First-principles data

A-type NiSi2/Si (Ir first, 1/3 Al in plane 0, doping 3 × 10²⁰ cm⁻³) / VASP (PBE) / depth of the Fermi level in the slab's own bands 0.013 eV / log10 specific contact resistivity, n-type -9.41 Ω cm² / log10 of the p-type specific contact resistance -8.37 Ω cm²